DFT results

formula	symmetry	method	result
La2GaSi2	C2/m, No. 12	r2SCAN	absorptive part of the interband relative permittivity at 3 eV 14; absorptive part of the interband relative permittivity at 5 eV 8.6
Sr5YZn6	Cmmm, No. 65	r2SCAN	average QTAIM atomic volume of Sr 21.6 Å^3; average QTAIM atomic volume of Y 19.6 Å^3; average QTAIM atomic volume of Zn 34.4 Å^3